DFT results

Formula, Space group, Functional, Remark, Result
CaSnSiS4, P21, r2SCAN+rVV10, -, unit-cell volume (Z = 2) 319.8 Å³
HfZr₂N₄, "Cmcm, #63", DFT-r2SCAN, -, unit-cell volume (28 atoms) 340.2 Å³
HfV₂, "I4₁/amd, #141", DFT-r2SCAN, -, unit-cell volume (12 atoms) 201.2 Å³
HgC₁₀N₂H₈Br₂, "Cmmm, #65", r2SCAN+rVV10, -, unit-cell volume (Z = 2) 568.1 Å³; volume per atom 12.35 Å³
Co4Pd, R-3m, SevenNet-l3i5 (machine-learned potential), -, unit-cell volume (hexagonal axes) 180.5 Å³; number of atoms in the cell 15
BeTe₂, "P4̄2₁m, #113", rev-vdW-DF2, -, unit-cell volume (6 atoms) 167.2 Å³
beta-Si₃N₄, -, DFT-PBE, -, unit-cell volume (Z = 2) 148.9 Å³
TiGaAl₂Sb₄, "P4̄m2, #115", DFT-PBE, -, unit-cell volume 244.9 Å³; number of formula units Z 1
ZnHgPb₈Se₈Te₂, "Amm2, #38", PET-OMAD-S (machine-learned potential), -, unit-cell volume (40 atoms) 1128 Å³; volume per atom 28.20 Å³
CaAg3, I4/mmm, DFT-PBEsol, -, unit-cell volume (Z = 2) 156.1 Å³
RaBaSrSe₃, "C2/m, #12", DFT-PBEsol, doubtful: it relaxed to a cell whose proportions differ from the given one's by over 8%, unit-cell volume (Z = 4) 824.6 Å³
CdZnS₂, "R3m, #160", DFT-PBEsol, -, unit-cell volume (hexagonal axes) 262.6 Å³; number of formula units Z 3
HfTiTe2, P-62m, DFT-PBEsol, -, unit-cell volume 260.5 Å³; number of atoms in the cell 12
MgYIr₄, "F4̄3m, #216", rVV10, -, unit-cell volume (Z = 4) 431.7 Å³; volume per atom 17.99 Å³
Cr23C6, Fm-3m, LAK, -, unit-cell volume 1363 Å³; number of atoms in the cell 116
KScNb₂O₆, "Amm2, #38", DFT-PBEsol, -, unit-cell volume 255.9 Å³; number of atoms in the cell 20